DFT results

MgZnHg₄Se₆ [#8] was studied in HSE06 hybrid DFT, where its heat of formation equals -0.58 eV per atom.
Within r2SCAN meta-GGA, MnCo3 [P4/mmm] is found to have a K_0 of 175 GPa.
Hg₃(AsO₄)₂ [#166] was studied in r2SCAN with the gap of HSE06, with independent particles, where its Im(ñ) of the film at 193 nm equals 0.60 and its refractive index n of the film at 193 nm equals 1.99.
CaPt₅P₂ [#71] was studied in r2SCAN meta-GGA, where its worst-axis resistivity scaling figure of merit ρ_0 × λ equals 23.0 ×10⁻¹⁶ Ω m².
Sr₃MgGeN₄ [#52] was studied in HSE06 hybrid DFT, where its theoretical energy band gap equals 2.58 eV.
Within r2SCAN+rVV10, the LaSi(010) surface [#63] is found to have a work function of 2.44 eV.
MgAuIn [#216] was studied in HISS (remark: without LO-TO splitting), where its maximum zone-center phonon frequency (no LO-TO splitting) equals 206 1/cm.
Within r2SCAN+rVV10, tetragonal AgInS₂(101)/tetragonal CuInSe₂(101) is found to have a W_sep of 1.23 J m⁻², a closest atomic contact across the interface of 2.28 Å and an interface dipole barrier of 0.24 eV.
La₂Co₂In [#71] was studied in r2SCAN + spin-orbit coupling, where its orbital moment of Co for c-axis magnetisation equals 0.083 Bohr magnetons.
A lanthanum-on-mercury substitution (La_Hg) in cinnabar-type HgSe (at the allowed chemical potentials that minimize its formation energy) was studied in r2SCAN+rVV10 with HSE06 band edges (remark: further charges may be stable), where its defect formation energy ΔH_D,q (q = +1, E_F = E_V) equals 0.20 eV and its defect formation energy ΔH_D,q (q = 0, E_F = E_V) equals 1.61 eV.
Ca₆PdAg [#139] was studied in r2SCAN meta-GGA, where its electric field gradient V_zz at Ag equals -1.22 ×10²¹ V/m² and its quadrupole asymmetry parameter for silver equals 0.00.
Ni₂Rh₅Pt [#139] was studied in r2SCAN meta-GGA, where its electric field gradient V_zz at Ni equals -0.67 ×10²¹ V/m², its absolute value of the nuclear quadrupole coupling constant of nickel equals 2.62 MHz and its highest Ni NQR frequency equals 1.32 MHz.